DFT results

| Crystal | Symmetry | Case | Functional | Result |
|---|---|---|---|---|
| hexagonal Ti4GaC2S | P-6m2 | - | MACE-MPA-0 (machine-learned potential) | lowest optical phonon at the zone centre (negative if imaginary) 101.7 cm⁻¹ |
| rhombohedral Pb2O3 | R-3 | - | r2SCAN+rVV10 | rms displacement at 298 K (Pb, c) 0.112 Å; rms displacement at 298 K (Pb, perpendicular to c) 0.088 Å; rms displacement at 298 K (O, c) 0.139 Å; rms displacement at 298 K (O, perpendicular to c) 0.105 Å |
| CdHg2S3 | Cc | (010) surface, 12.4 Å film | HISS+SOC | calculated band gap 1.91 eV |
| cubic KBaBi2O6 | Fm-3m | - | r2SCAN+rVV10 | least plasma energy over polarisations 4.01 eV; ratio of the second-greatest to the greatest of the three principal plasma energies 1; share of sunlight that a flat surface absorbs 54 %; transmittance of daylight through a film 200 nm thick 17 %; plasmonic quality −ε1/ε2 at 555 nm 0.00; reflectance at 555 nm 8 % |
| orthorhombic WNbRuNi | Pmmm | - | PET-OMat-S (machine-learned potential) | volume 14.7 Å³/atom |
| trigonal PbInCrF6 | P-31c | - | r2SCAN+U | effective density of valence states at 300 K 2.4e+20 per cm³; distance to the next valence band of its spin 0.04 eV; distance to the valence top of the other spin 0.19 eV |
| orthorhombic MgP2 | Cmce | CB electrons | r2SCAN + SOC | highest power factor over relaxation time (with a coefficient of at least 100 microvolt per K, 300 K) 1.8 ×10¹⁰ W/(m K² s); highest power factor over relaxation time (with a coefficient of at least 100 microvolt per K, 600 K) 21 ×10¹⁰ W/(m K² s) |
| monoclinic Li4PbMnO6 | C2 | - | r2SCAN+U | electron mass (along b) 2.7 m_e; electron mass (at 17° from the normal to the ab plane) 3.1 m_e; electron mass (at 17° from a) 13 m_e |